Calculated properties

* LiPd7 intermetallic in Fm-3m, (111)-oriented surface: RPA, on RPBE's structures adsorption energy of H in the RPA -0.63 eV